HSE06 gives Tb on Mg's site in MgSiP2 in Pna21 (remark: 4f levels left out) a (+1/0) thermodynamic transition level above the valence band edge of 2.05 eV, a donor ionization energy (+1/0) of 0.49 eV, an acceptor ionization energy (0/−1) of 2.52 eV and a (0/−1) thermodynamic transition level below the conduction band edge of 0.03 eV. HSE06 gives a S antisite on the F site (S_F) in AsSF in No. 11 a (+1/0) thermodynamic transition level above the valence band edge of 0.99 eV, a donor ionization energy (+1/0) of 2.46 eV, an acceptor ionization energy (0/−1) of 1.07 eV and a (0/−1) thermodynamic transition level below the conduction band edge of 2.38 eV. r2SCAN with HSE06 band edges predicts that a Ce-for-Li substitution (Ce_Li) in Rb2Li2SiO4 in No. 2 (site 2i at 0.2 0.59 0.42) has a (+3/+2) thermodynamic transition level above the valence band edge of 0.66 eV, a (+3/+2) thermodynamic transition level below the conduction band edge of 5.07 eV, a (+2/+1) thermodynamic transition level above the valence band edge of 4.06 eV, a (+2/+1) thermodynamic transition level below the conduction band edge of 1.67 eV, a (+1/0) thermodynamic transition level above the valence band edge of 5.03 eV and a donor ionization energy (+1/0) of 0.70 eV. r²SCAN predicts that a native O interstitial (O_i) in a-LaSiO (atomic ratio La:Si:O = 18.2:18.2:63.6) (mean over sites) (remark: the same calculation in HSE06 failed its lab check; a learned potential made the glass) has an acceptor ionization energy (0/−1) of 1.66 eV, a (−1/−2) thermodynamic transition level above the valence band edge of 0.97 eV and a (0/−2) thermodynamic transition level above the valence band edge of 1.31 eV. r2SCAN+rVV10 with HSE06 band edges gives a Ba-for-Rb substitution (Ba_Rb) in Rb2Hg3S4 in No. 72 a (+1/−1) thermodynamic transition level above the valence band edge of 2.29 eV and a (+1/−1) thermodynamic transition level below the conduction band edge of 0.44 eV. r2SCAN+rVV10 with HSE06 band edges gives a vanadium-for-Ba substitution in ordered BaSe0.25S0.75 in No. 65 (site 4j at 0 0.25 0.5) a (+3/+2) thermodynamic transition level above the valence band edge of 0.03 eV, a (+3/+2) thermodynamic transition level below the conduction band edge of 2.96 eV, a (+2/+1) thermodynamic transition level above the valence band edge of 0.94 eV, a (+2/+1) thermodynamic transition level below the conduction band edge of 2.05 eV, a (+1/0) thermodynamic transition level above the valence band edge of 1.75 eV and a donor ionization energy (+1/0) of 1.25 eV. r²SCAN gives a Pd-for-Si substitution (Pd_Si) in a-Si3N4 (mean over sites) (remark: the same calculation in HSE06 failed its lab check in oxides; a learned potential made the glass) a (+1/0) thermodynamic transition level above the valence band edge of -0.07 eV, an acceptor ionization energy (0/−1) of 0.59 eV, a (−1/−2) thermodynamic transition level above the valence band edge of 1.42 eV, a (−2/−3) thermodynamic transition level above the valence band edge of 2.53 eV, a (0/−2) thermodynamic transition level above the valence band edge of 1.01 eV and a (−1/−3) thermodynamic transition level above the valence band edge of 1.97 eV. r2SCAN with HSE06 band edges predicts that a native Ta interstitial (Ta_i) in MgTa2O6 in No. 60 (remark: further charges may be stable) has a (+3/+2) thermodynamic transition level above the valence band edge of 4.40 eV, a (+3/+2) thermodynamic transition level below the conduction band edge of 1.36 eV, a (+2/+1) thermodynamic transition level above the valence band edge of 4.56 eV and a (+2/+1) thermodynamic transition level below the conduction band edge of 1.20 eV. HSE06 predicts that a N-for-O substitution (N_O) in Ca5Ga6O14 in No. 36 (site 8b at 0.13 0.12 0.38) has a (+3/+2) thermodynamic transition level above the valence band edge of 0.84 eV, a (+3/+2) thermodynamic transition level below the conduction band edge of 4.07 eV, an acceptor ionization energy (0/−1) of 2.62 eV and a (0/−1) thermodynamic transition level below the conduction band edge of 2.29 eV. HSE06 gives interstitial Cu (Cu_i) in β-AlF3 a (+2/+1) thermodynamic transition level above the valence band edge of 2.08 eV, a (+2/+1) thermodynamic transition level below the conduction band edge of 8.17 eV, a (+1/0) thermodynamic transition level above the valence band edge of 7.06 eV, a donor ionization energy (+1/0) of 3.20 eV, an acceptor ionization energy (0/−1) of 9.40 eV and a (0/−1) thermodynamic transition level below the conduction band edge of 0.86 eV. r2SCAN with HSE06 band edges predicts that an Al-for-Ge substitution (Al_Ge) in TiGe2O6 in No. 15 has an acceptor ionization energy (0/−1) of 1.62 eV and a (0/−1) thermodynamic transition level below the conduction band edge of 3.50 eV. DD-RSH-CAM gives a Te antisite on the Zn site (Te_Zn) in Cd2ZnTe3 in No. 9 a (+2/+1) thermodynamic transition level above the valence band edge of 0.30 eV, a (+2/+1) thermodynamic transition level below the conduction band edge of 1.89 eV, a (+1/0) thermodynamic transition level above the valence band edge of 0.72 eV, a donor ionization energy (+1/0) of 1.46 eV, an acceptor ionization energy (0/−1) of 1.56 eV and a (0/−1) thermodynamic transition level below the conduction band edge of 0.62 eV. DD-RSH-CAM gives a Si-for-N substitution (Si_N) in Ca3N2 in No. 167 a (+1/0) thermodynamic transition level above the valence band edge of 0.89 eV and a donor ionization energy (+1/0) of 1.13 eV. HSE06 predicts that a Cu vacancy (V_Cu) in Tb3CuSnS7 in No. 173 (remark: 4f levels left out) has a (+1/−1) thermodynamic transition level above the valence band edge of 0.53 eV and a (+1/−1) thermodynamic transition level below the conduction band edge of 2.03 eV. r2SCAN+rVV10 with HSE06 band edges predicts that a Se antisite on the Mo site (Se_Mo) in ordered MoSe0.5S1.5 in No. 156 (site 1b at 1/3 2/3 0.49) has a (+1/0) thermodynamic transition level above the valence band edge of 0.11 eV, a donor ionization energy (+1/0) of 1.06 eV, an acceptor ionization energy (0/−1) of 0.77 eV and a (0/−1) thermodynamic transition level below the conduction band edge of 0.40 eV. r2SCAN with HSE06 band edges predicts that a Sn-for-In substitution (Sn_In) in spinel ZnIn2O4 (remark: Its formation energy is below zero at every Fermi level, so either the crystal takes up this defect in bulk, or a competing phase that would limit it isn't listed) has a (+1/0) thermodynamic transition level above the valence band edge of 2.92 eV and a donor ionization energy (+1/0) of 0.03 eV. HSE06 predicts that a S antisite on the Al site (S_Al) in ordered AgAlTe0.5S1.5 in No. 5 has an acceptor ionization energy (0/−1) of 0.90 eV, a (0/−1) thermodynamic transition level below the conduction band edge of 1.70 eV, a (−1/−3) thermodynamic transition level above the valence band edge of 2.10 eV and a (−1/−3) thermodynamic transition level below the conduction band edge of 0.49 eV. HSE06 predicts that Mg on Hf's site next to Nb on Hf's site in monoclinic HfO2 in P21/c has a (−1/−2) thermodynamic transition level above the valence band edge of 4.28 eV, a (−1/−2) thermodynamic transition level below the conduction band edge of 1.41 eV, a (−2/−3) thermodynamic transition level above the valence band edge of 5.02 eV and a (−2/−3) thermodynamic transition level below the conduction band edge of 0.66 eV. r2SCAN+rVV10 with HSE06 band edges gives a Ge antisite on the Si site (Ge_Si) in GeSiSe3 in No. 12 a (0/−2) thermodynamic transition level above the valence band edge of 1.11 eV and a (0/−2) thermodynamic transition level below the conduction band edge of 0.43 eV. r2SCAN+rVV10 with HSE06 band edges gives a Ni-for-Cu substitution (Ni_Cu) in YCuTe2 in No. 156 (remark: further charges may be stable) an acceptor ionization energy (0/−1) of 0.41 eV and a (0/−1) thermodynamic transition level below the conduction band edge of 0.71 eV. r2SCAN with HSE06 band edges predicts that a Fe-for-Si substitution (Fe_Si) in coesite (SiO2) in No. 15 (site 8f at 0.22 0.41 0.46) has a (+1/0) thermodynamic transition level above the valence band edge of 1.29 eV, a donor ionization energy (+1/0) of 6.42 eV, an acceptor ionization energy (0/−1) of 2.59 eV, a (0/−1) thermodynamic transition level below the conduction band edge of 5.11 eV and a (−1/−2) thermodynamic transition level above the valence band edge of 7.05 eV. r2SCAN+rVV10 with HSE06 band edges predicts that an O vacancy (V_O) in Bi(HSeO3)(SeO3) in No. 9 (site 4a at 0.22 0.33 0.62) (remark: further charges may be stable) has a (+2/+1) thermodynamic transition level above the valence band edge of 1.48 eV, a (+2/+1) thermodynamic transition level below the conduction band edge of 3.40 eV, a (+1/0) thermodynamic transition level above the valence band edge of 2.00 eV and a donor ionization energy (+1/0) of 2.88 eV. r2SCAN+rVV10 with HSE06 band edges predicts that an As-for-Mo substitution (As_Mo) in molybdenite (MoS2) in No. 194 has an acceptor ionization energy (0/−1) of 0.37 eV, a (0/−1) thermodynamic transition level below the conduction band edge of 1.10 eV, a (−1/−2) thermodynamic transition level above the valence band edge of 1.38 eV and a (−1/−2) thermodynamic transition level below the conduction band edge of 0.10 eV. r2SCAN with HSE06 band edges gives O vacancy in 2H-CuScO2 in P63/mmc (remark: further charges may be stable) a (+2/+1) thermodynamic transition level above the valence band edge of 0.70 eV, a (+2/+1) thermodynamic transition level below the conduction band edge of 2.97 eV, a (+1/0) thermodynamic transition level above the valence band edge of 1.15 eV and a donor ionization energy (+1/0) of 2.51 eV. r²SCAN predicts that Ga on Si's site next to interstitial Mn in diamond cubic Si in Fd-3m has a (+1/0) thermodynamic transition level above the valence band edge of 0.47 eV. r2SCAN+rVV10 with HSE06 band edges predicts that a Mg vacancy (V_Mg) in ordered Mg0.75Cd0.25Te in No. 215 (remark: further charges may be stable) has a (−1/−2) thermodynamic transition level above the valence band edge of 1.35 eV and a (−1/−2) thermodynamic transition level below the conduction band edge of 1.41 eV. r2SCAN with HSE06 band edges predicts that F on S's site in SrCuInS3 in P21/m (site 2e at 0.56 0.25 0.84) has a (−1/−3) thermodynamic transition level above the valence band edge of 1.65 eV and a (−1/−3) thermodynamic transition level below the conduction band edge of 0.01 eV. DD-RSH-CAM predicts that a N-for-Se substitution (N_Se) in AgZnInSe3 in No. 8 (site 2a at 0.18 0 0.94) has an acceptor ionization energy (0/−1) of 0.11 eV and a (0/−1) thermodynamic transition level below the conduction band edge of 1.24 eV. HSE06 predicts that a native N interstitial (N_i) in Sr2TaN3 in No. 36 has a (+1/0) thermodynamic transition level above the valence band edge of 0.00 eV, a donor ionization energy (+1/0) of 3.28 eV, an acceptor ionization energy (0/−1) of 2.04 eV and a (0/−1) thermodynamic transition level below the conduction band edge of 1.24 eV. r2SCAN with HSE06 band edges gives Pr on Sr's site in Sr2In2O5 in C2/m (remark: 4f levels left out) a (+1/0) thermodynamic transition level above the valence band edge of 3.01 eV and a donor ionization energy (+1/0) of 0.02 eV. DD-RSH-CAM gives a K-for-Ba substitution (K_Ba) in orthorhombic BaSi2O5 (remark: further charges may be stable) an acceptor ionization energy (0/−1) of 2.83 eV and a (0/−1) thermodynamic transition level below the conduction band edge of 6.31 eV. HSE06 gives a Zr–vacancy defect pair (Zr_Y–V_O) in C-type Y2O3 (remark: at or just beyond a band edge in HSE06) a (−2/−3) thermodynamic transition level above the valence band edge of 5.89 eV and a (−2/−3) thermodynamic transition level below the conduction band edge of -0.24 eV.